Simulation summary

H3KMn [P63/mmc]; DFT (r2SCAN); density 2.22 g/cm^3; energy above the convex hull of competing phases 32 meV atom⁻¹; E_coh 2.38 eV/atom; electronic DOS g(EF) 0.31 per eV per atom
Ba2BiF [Cmcm]; DFT (r2SCAN); density 5.89 g/cm^3; energy above the convex hull of competing phases 5 meV atom⁻¹; E_coh 4.13 eV/atom
gallium(III) arsenide (GaAs) [P6222]; r2SCAN+D4; density 5.88 g/cm^3; energy above the convex hull of competing phases 211 meV atom⁻¹; vs experimental value: GaAs (phase not stated): density 5.34 g/cm³ (single crystal, 4 K)
F2Na2Nb2O5 [I41md]; DFT (r2SCAN); density 4.02 g/cm^3; energy above the convex hull of competing phases 16 meV atom⁻¹; E_coh 5.73 eV/atom
BOs2Ta [C2/m], treated as non-magnetic; DFT (r2SCAN); density 18.46 g/cm^3; E_coh 7.96 eV/atom; electronic DOS g(EF) 0.43 per eV per atom
Sc5OsTl3 [P63/mcm]; DFT (r2SCAN); density 8.47 g/cm^3; E_coh 4.23 eV/atom; electronic DOS g(EF) 0.80 per eV per atom
Co2KSe2 [I4/mmm]; DFT (r2SCAN); density 5.02 g/cm^3; E_coh 3.68 eV/atom; electronic DOS g(EF) 0.42 per eV per atom
Lu4Ag4O9 [Pm]; DFT (r2SCAN); density 8.47 g/cm^3; energy above the convex hull of competing phases 53 meV atom⁻¹; E_coh 5.48 eV/atom
boron oxyfluoride (BOF) [Pca21]; DFT (r2SCAN); density 2.65 g/cm^3; energy above the convex hull of competing phases -16 meV atom⁻¹; E_coh 6.06 eV/atom
As2P2S4 [C2/c]; DFT (r2SCAN); density 2.68 g/cm^3; E_coh 3.21 eV/atom
ordered Zn0.5Cd0.5Se [P-4m2]; DFT-PBEsol; density 5.535 g/cm^3; average nearest-neighbor distance 2.500 Å; average distance d_avg from Zn to the 4 nearest atoms 2.460 Å; average distance d_avg from Cd to the 4 nearest atoms 2.622 Å
AgSe2O5 [C2/c]; PBE+D3; density 4.12 g/cm^3
aluminium arsenate (AlAsO4) [I-4]; r2SCAN+rVV10; density 2.92 g/cm^3; energy above the convex hull of competing phases 63 meV atom⁻¹; E_coh 5.21 eV/atom; vs experimental value: AlAsO4 (trigonal, P3121): density 3.36 g/cm³ (293 K, X-ray density)
BaCuAs [P63/mmc]; DFT (r2SCAN); density 6.08 g/cm^3; energy above the convex hull of competing phases -38 meV atom⁻¹; E_coh 3.84 eV/atom; electronic DOS g(EF) 0.06 per eV per atom
ClCo2O4P [C2/c]; r2SCAN+U; density 3.93 g/cm^3; energy above the convex hull of competing phases -2 meV atom⁻¹; vs experimental value: density 3.92 g/cm³ (single crystal)
PRhZr [Pnma]; DFT (r2SCAN); density 8.15 g/cm^3; energy above the convex hull of competing phases -196 meV atom⁻¹; electronic DOS g(EF) 0.08 per eV per atom
Cl4In2Sr [I-42d]; r2SCAN+rVV10; density 3.93 g/cm^3; energy above the convex hull of competing phases 65 meV atom⁻¹; E_coh 3.55 eV/atom
Pb2ScTaO6 [R3]; DFT (r2SCAN); density 8.98 g/cm^3; E_coh 6.06 eV/atom
H2OSi2 [Pmmn]; r2SCAN+rVV10; density 1.61 g/cm^3; energy above the convex hull of competing phases 234 meV atom⁻¹; E_coh 4.12 eV/atom; vs experimental value: H2OSi2 (phase not stated): density 1.32 g/cm³ (293 K)
nickel diselenide (NiSe2) [Pa-3]; DFT-PBEsol; density 7.253 g/cm^3; average nearest-neighbor distance 2.416 Å; lattice parameter a 5.832 Å; Se-site bond length averaged over the 4 nearest neighbours 2.450 Å; vs experimental value: density 6.72 g/cm³ (pyrite, powder, 298 K, pycnometry), a = 5.963 Å (penroseite, pyrite type)
Rh9V2W [R-3m]; DFT (r2SCAN); density 12.28 g/cm^3; energy above the convex hull of competing phases -1 meV atom⁻¹; E_coh 5.90 eV/atom; electronic DOS g(EF) 0.57 per eV per atom
Ga2LaNi [Cmcm]; DFT (r2SCAN); density 7.08 g/cm^3; energy above the convex hull of competing phases 8 meV atom⁻¹; E_coh 4.23 eV/atom; electronic DOS g(EF) 0.76 per eV per atom
ordered Ga2Ge0.5Si0.5S2 [P3m1]; r2SCAN+D4; density 3.88 g/cm^3; energy above the convex hull of competing phases 31 meV atom⁻¹
TlFeSe2 [C2/m]; r2SCAN+rVV10; density 6.70 g/cm^3; energy above the convex hull of competing phases -71 meV atom⁻¹; E_coh 3.63 eV/atom